Simulation summary

Q: What does r2SCAN give for V2RhGe (P21/m)?
A: The mean Bader basin volume (V) is 10.7 Å³, the mean Bader basin volume (Rh) is 17.7 Å³ and the mean Bader basin volume (Ge) is 15.6 Å³.

Q: What does r2SCAN give for Ta3Se4 (C2/m)?
A: The mean Bader basin volume (Ta) is 14.8 Å³ and the mean Bader basin volume (Se) is 23.7 Å³.

Q: What does r2SCAN give for InHg4Br (P-1)?
A: The mean Bader basin volume (Hg) is 29.9 Å³, the mean Bader basin volume (In) is 25.4 Å³ and the mean Bader basin volume (Br) is 33.7 Å³.

Q: What does r2SCAN give for Rb3BiO3 (P213)?
A: The mean Bader basin volume (Rb) is 27.0 Å³, the mean Bader basin volume (Bi) is 31.0 Å³ and the mean Bader basin volume (O) is 19.2 Å³.